Compound & Symmetry & Method & Remark & Result \\
\hline
Ge2Te3Se & Cm & HSE06+D3(BJ) & - & conventional cell volume 370.4 Å³; number of formula units Z 2 \\
NiTi2O6 & P42/mnm & r²SCAN+U & - & conventional cell volume (Z = 2) 177.5 Å³ \\
cadmium mercury zinc sulfide Cd$_{3}$HgZnS$_{5}$ & R3m & HSE06 & - & conventional cell volume (hexagonal axes) 733.6 Å³; number of formula units Z 3; volume per atom 24.45 Å³ \\
mercury zinc selenide HgZnSe$_{2}$ & P3m1 & PBEsol & - & conventional cell volume 102.3 Å³; number of formula units Z 1 \\
Mn & Fmmm & PBE & - & conventional cell volume 44.96 Å³; number of atoms in the cell 4 \\
monoclinic ReTa$_2$S$_3$Se$_3$ & No. 8 & r²SCAN+D3(BJ) & - & conventional cell volume 360.3 Å³; number of formula units Z 2 \\
Ba$_{2}$SrY$_{2}$Cu$_{2}$PtO$_{10}$ & C2/m & r²SCAN+U & - & conventional cell volume 504.7 Å³; number of formula units Z 2 \\
Ti2RhCuAl2 & P-6m2 & optB88-vdW & - & conventional cell volume 88.56 Å³; number of formula units Z 1 \\
rhombohedral LaAlO$_{3}$ & - & PBE & - & conventional cell volume (hexagonal axes) 336.2 Å³; number of atoms in the cell 30 \\
ZrN2 & I4/mcm & r2SCAN & - & conventional cell volume (12 atoms) 120.5 Å³ \\
aluminum indium gallium oxide AlIn$_{2}$GaO$_{6}$ & R3 & LDA & - & conventional cell volume (hexagonal axes) 317.7 Å³; number of atoms in the cell 30 \\
MgTiAuCu intermetallic & F$\bar{4}$3m & EAM (force field) & - & conventional cell volume (16 atoms) 276.2 Å³ \\
actinium thorium phosphide Ac$_{4}$ThP$_{5}$ & I4/m & r²SCAN+rVV10 & - & conventional cell volume (20 atoms) 592.0 Å³ \\
Sr$_{4}$Bi$_{3}$ intermetallic & I$\bar{4}$3d & PET-OMAD-S (machine-learned potential) & - & conventional cell volume (Z = 4) 1009 Å³ \\
K$_{2}$BrClF$_{8}$ & Immm & r2SCAN & - & conventional cell volume (Z = 2) 380.2 Å³ \\
CuInO2 & P-6m2 & PW91 & - & conventional cell volume 54.84 Å³; number of atoms in the cell 4 \\
ordered Bi$_{2}$Te$_{1.5}$Se$_{1.5}$ & Cm & optB86b-vdW & - & conventional cell volume (20 atoms) 636.8 Å³ \\
LiCuGe & P4/nmm & r²SCAN+rVV10 & - & conventional cell volume 91.38 Å³; number of atoms in the cell 6 \\
Zr$_{2}$CuZn$_{6}$ intermetallic & P$\bar{3}$m1 & PBEsol & - & conventional cell volume 137.9 Å³; number of formula units Z 1; volume per atom 15.32 Å³ \\
ReB2-type MnB2 & P63/mmc & r2SCAN & - & conventional cell volume (6 atoms) 46.02 Å³ \\
cubic FeZrF$_{6}$ & - & r2SCAN & - & conventional cell volume (32 atoms) 533.2 Å³ \\
LuIn$_{2}$Ga intermetallic & P4/mmm & PW91 & - & conventional cell volume (4 atoms) 90.86 Å³ \\
SrCu2O2 & I41/amd & rigid-ion Morse (force field) & doubtful: it relaxed to a cell whose proportions differ from the given one's by over 8% & conventional cell volume 273.3 Å³; number of atoms in the cell 20 \\
In6MoO12 & R-3 & r2SCAN & - & conventional cell volume (hexagonal axes) 704.7 Å³; number of atoms in the cell 57 \\